First-principles data

According to r²SCAN+rVV10 with HSE06 band edges, the rhombohedral RbLaO₂(101̄4)/cubic AlAs(110) heterojunction has a valence offset (film less substrate) of -1.10 eV and a conduction offset (film less substrate) of 1.67 eV. According to HSE06, a randomly mixed alloy of CuAl₀.₂₅Ga₀.₇₅Se₂ (space group I4̄2d) has a computed band gap with spin-orbit coupling of 1.51 eV and a computed gap bowing of 0.22 eV. According to PBEsol, a neutral C interstitial in Hf3Ti2W3C4 (space group P3m1) (48-atom cell, from the pure elements) has a formation energy of -2.41 eV. According to r²SCAN shifted to the HSE06 gap, K₂Na₂NpO₄ (space group C2/m) has a refractive index at 589 nm (at 20° from c) of 1.76, a refractive index at 589 nm (along b) of 1.79 and a refractive index at 589 nm (at 57° from a) of 1.88.